Computed values

r2SCAN meta-GGA predicts that NbMo3 [Immm] has a √⟨v_F²⟩ of 8.55 10⁵ m/s, a plasma energy along the a direction of 7.62 eV, a b-axis plasma frequency of 7.78 eV and an unscreened plasma frequency along c of 6.95 eV.
r2SCAN meta-GGA predicts that AuCu3-type Al3U has a √⟨v_F²⟩ of 5.82 10⁵ m/s, a plasma energy along the a direction of 4.83 eV, a b-axis plasma frequency of 4.83 eV and an unscreened plasma frequency along c of 4.83 eV.
r2SCAN meta-GGA gives TaBeB [P63/mmc] a √⟨v_F²⟩ of 6.08 10⁵ m/s, a plasma energy along the a direction of 2.87 eV, a b-axis plasma frequency of 2.87 eV and an unscreened plasma frequency along c of 2.93 eV.
r2SCAN meta-GGA gives Sn5Sb6 [P4/nmm] a √⟨v_F²⟩ of 12.89 10⁵ m/s, a plasma energy along the a direction of 8.50 eV, a b-axis plasma frequency of 8.50 eV and an unscreened plasma frequency along c of 2.48 eV.
r2SCAN meta-GGA predicts that Ni5IrGa2 [Pbam] has a √⟨v_F²⟩ of 2.89 10⁵ m/s, a plasma energy along the a direction of 3.27 eV, a b-axis plasma frequency of 3.31 eV and an unscreened plasma frequency along c of 3.87 eV.
r2SCAN meta-GGA predicts that Ta3O5F4 [P21] has a √⟨v_F²⟩ of 3.95 10⁵ m/s, a plasma energy along the a direction of 2.93 eV, a b-axis plasma frequency of 2.83 eV and an unscreened plasma frequency along c of 2.55 eV.